First-principles data

DFT-r2SCAN gives Y5GeAs4 in I4/m a bare conduction-electron plasma energy Ep of 2.85 eV, a lowest unscreened intraband plasma energy over electric-field directions of 2.62 eV, a position of the lowest plasmon resonance of 16.09 eV, a total solar absorptance of an opaque surface of 61 %, a visible light transmission (VLT) through a 10 nm film of 48 % and a width of the energy range where the principal components of Re ε differ in sign of 0.00 eV.
r2SCAN+rVV10 gives CsYZnCl6 in P312 an ab-plane effective electron mass of 0.87 mₑ and an effective mass of electrons along the crystallographic c axis of 1.8 mₑ.
r2SCAN+rVV10, from the optical spectrum gives SrLa3Te4 in R-3m, No. 166 a plasma frequency of the Drude term of 3.44 eV.
DFT-r2SCAN predicts that Zr8VSn2 in Immm, No. 71 has a log-log slope of magnetic moment versus volume of 2.82 and a bulk modulus of elasticity of 97.0 GPa.
r2SCAN+rVV10 predicts that Y4TiF16 in P-1, No. 2 has a shear modulus G of 19.6 GPa and a Young's modulus (Y) of 50.9 GPa.
DFT-r2SCAN gives Y3GeSe2 in P-3m1, No. 164 an Y 4d electron count per atom (filled states) of 2.0, a Ge 4s electron count per atom (filled states) of 1.3, a barycentre of the filled part of the Ge 4s band referenced to the Fermi energy of -8.22 eV, a Ge 4p electron count per atom (filled states) of 3.3, a barycentre of the filled part of the Ge 4p band referenced to the Fermi energy of -1.80 eV and a Se 4p electron count per atom (filled states) of 4.7.
DFT-r2SCAN gives TaCrGaC in P63mc a log-log slope of magnetic moment versus volume of 1.19 and a bulk modulus of elasticity of 169 GPa.
r2SCAN+rVV10 gives hexagonal InGaO3 (0001) with an orthorhombic Si2N2O (100) overlayer a minimum interfacial distance of 1.63 Å.